First-principles data

Q: What does rVV10 give for CaCu5-type LaCo5?
A: The total spin moment is 6.57 μB/formula unit.

Q: What does r2SCANh give for GaVO4 (space group P2/c)?
A: The total spin moment is 0.00 μB/formula unit.

Task: estimate the r2SCAN+U+rVV10 result for Co2ReO4(OH)3 (space group P-3) (remark: the magnetic order is undecided).
Answer: total spin moment 6.00 μB/formula unit

Q: What does DFT (r2SCAN) give for CuCl (space group I41/amd)?
A: The total spin moment is 0.00 μB/formula unit.

Task: estimate the DFT (r2SCAN) result for ZrTiGa (space group P63/mmc).
Answer: total spin moment 0.00 μB/formula unit

Q: What does DFT (r2SCAN) give for TlBa2TaO6 (space group I4/m)?
A: The total spin moment is 0.00 μB/formula unit.

Q: What does r2SCAN+U give for NbV3O6 (space group R3)?
A: The total spin moment is 2.0 μB/formula unit.

Q: What does vdW-DF2 give for Fe2Mn (space group P-3m1) (remark: another spin order may be lower)?
A: The total spin moment is 5.05 μB/formula unit.